crystal  space group  theory  result
half-Heusler LiCdSb  -  r2SCAN+rVV10, harmonic  r2SCAN phonon entropy Sph(298 K) 114.9 J/(mol K); r2SCAN minimum phonon frequency ω_min over cell-doubling modes (< 0 if imaginary) 34 cm^-1; highest Γ-point phonon frequency without LO-TO splitting (r2SCAN) 245 cm^-1; mean vibrational frequency from the r²SCAN functional 149 cm^-1; zero-point energy EZP from r2SCAN phonons 27.7 meV/atom; band-edge frequency ratio f_upper/f_lower of the first phononic bandgap calculated with r2SCAN (1 if no gap exists) 1.08
SrGaGeH  P3m1  r2SCAN, harmonic  r2SCAN phonon entropy Sph(298 K) 113.6 J/(mol K); r2SCAN minimum phonon frequency ω_min over cell-doubling modes (< 0 if imaginary) 69 cm^-1; highest Γ-point phonon frequency without LO-TO splitting (r2SCAN) 1200 cm^-1; mean vibrational frequency from the r²SCAN functional 354 cm^-1; zero-point energy EZP from r2SCAN phonons 65.9 meV/atom; r2SCAN imaginary soft-mode frequency (most negative value, 0 if none) 0 cm^-1
YbNiIn4  Cmcm  r2SCAN, harmonic  r2SCAN phonon entropy Sph(298 K) 264.6 J/(mol K); r2SCAN minimum phonon frequency ω_min over cell-doubling modes (< 0 if imaginary) 29 cm^-1; highest Γ-point phonon frequency without LO-TO splitting (r2SCAN) 216 cm^-1; mean vibrational frequency from the r²SCAN functional 109 cm^-1; zero-point energy EZP from r2SCAN phonons 20.2 meV/atom; r2SCAN imaginary soft-mode frequency (most negative value, 0 if none) 0 cm^-1
LiBaAs  P-6m2  r2SCAN, harmonic  r2SCAN phonon entropy Sph(298 K) 108.3 J/(mol K); r2SCAN minimum phonon frequency ω_min over cell-doubling modes (< 0 if imaginary) 61 cm^-1; highest Γ-point phonon frequency without LO-TO splitting (r2SCAN) 351 cm^-1; mean vibrational frequency from the r²SCAN functional 176 cm^-1; zero-point energy EZP from r2SCAN phonons 32.7 meV/atom; r2SCAN imaginary soft-mode frequency (most negative value, 0 if none) 0 cm^-1
La3Ge2Cl  Immm  r2SCAN, harmonic  r2SCAN phonon entropy Sph(298 K) 241.8 J/(mol K); r2SCAN minimum phonon frequency ω_min over cell-doubling modes (< 0 if imaginary) 45 cm^-1; highest Γ-point phonon frequency without LO-TO splitting (r2SCAN) 165 cm^-1; mean vibrational frequency from the r²SCAN functional 120 cm^-1; zero-point energy EZP from r2SCAN phonons 22.3 meV/atom; r2SCAN imaginary soft-mode frequency (most negative value, 0 if none) 0 cm^-1
half-Heusler LiMgSb  F-43m  r2SCAN+rVV10, harmonic  r2SCAN phonon entropy Sph(298 K) 91.2 J/(mol K); r2SCAN minimum phonon frequency ω_min over cell-doubling modes (< 0 if imaginary) 60 cm^-1; highest Γ-point phonon frequency without LO-TO splitting (r2SCAN) 284 cm^-1; mean vibrational frequency from the r²SCAN functional 199 cm^-1; zero-point energy EZP from r2SCAN phonons 37.0 meV/atom; band-edge frequency ratio f_upper/f_lower of the first phononic bandgap calculated with r2SCAN (1 if no gap exists) 1.5
HfNiH3  Cmcm  r2SCAN, harmonic  r2SCAN phonon entropy Sph(298 K) 74.5 J/(mol K); r2SCAN minimum phonon frequency ω_min over cell-doubling modes (< 0 if imaginary) 66 cm^-1; highest Γ-point phonon frequency without LO-TO splitting (r2SCAN) 1365 cm^-1; mean vibrational frequency from the r²SCAN functional 720 cm^-1; zero-point energy EZP from r2SCAN phonons 133.8 meV/atom; r2SCAN imaginary soft-mode frequency (most negative value, 0 if none) 0 cm^-1
Ce3Pt3Sb4  I-43d  r2SCAN, harmonic  r2SCAN phonon entropy Sph(298 K) 433 J/(mol K); r2SCAN minimum phonon frequency ω_min over cell-doubling modes (< 0 if imaginary) 45 cm^-1; highest Γ-point phonon frequency without LO-TO splitting (r2SCAN) 168 cm^-1; mean vibrational frequency from the r²SCAN functional 108 cm^-1; zero-point energy EZP from r2SCAN phonons 20.1 meV/atom; r2SCAN imaginary soft-mode frequency (most negative value, 0 if none) 0 cm^-1
W2Te3O15  C2/c  r2SCAN, harmonic  r2SCAN phonon entropy Sph(298 K) 338 J/(mol K); r2SCAN minimum phonon frequency ω_min over cell-doubling modes (< 0 if imaginary) 26 cm^-1; highest Γ-point phonon frequency without LO-TO splitting (r2SCAN) 1061 cm^-1; mean vibrational frequency from the r²SCAN functional 409 cm^-1; zero-point energy EZP from r2SCAN phonons 76.1 meV/atom; r2SCAN imaginary soft-mode frequency (most negative value, 0 if none) 0 cm^-1
Ba2Ge2Se5  Pnma  r2SCAN+rVV10, harmonic  r2SCAN phonon entropy Sph(298 K) 377.1 J/(mol K); r2SCAN minimum phonon frequency ω_min over cell-doubling modes (< 0 if imaginary) 22 cm^-1; highest Γ-point phonon frequency without LO-TO splitting (r2SCAN) 299 cm^-1; mean vibrational frequency from the r²SCAN functional 126 cm^-1; zero-point energy EZP from r2SCAN phonons 23.4 meV/atom; band-edge frequency ratio f_upper/f_lower of the first phononic bandgap calculated with r2SCAN (1 if no gap exists) 1.1
LiScTeSe  P3m1  r2SCAN+rVV10, harmonic  r2SCAN phonon entropy Sph(298 K) 136.0 J/(mol K); r2SCAN minimum phonon frequency ω_min over cell-doubling modes (< 0 if imaginary) 12 cm^-1; highest Γ-point phonon frequency without LO-TO splitting (r2SCAN) 378 cm^-1; mean vibrational frequency from the r²SCAN functional 176 cm^-1; zero-point energy EZP from r2SCAN phonons 32.8 meV/atom; ratio of the upper to the lower edge of the first phononic band gap (r2SCAN with van der Waals correction, 1 if gapless) 1.18
Li2ZrN2  P-3m1  r2SCAN, harmonic  r2SCAN phonon entropy Sph(298 K) 71.0 J/(mol K); r2SCAN minimum phonon frequency ω_min over cell-doubling modes (< 0 if imaginary) 89 cm^-1; highest Γ-point phonon frequency without LO-TO splitting (r2SCAN) 639 cm^-1; mean vibrational frequency from the r²SCAN functional 416 cm^-1; zero-point energy EZP from r2SCAN phonons 77.4 meV/atom; r2SCAN imaginary soft-mode frequency (most negative value, 0 if none) 0 cm^-1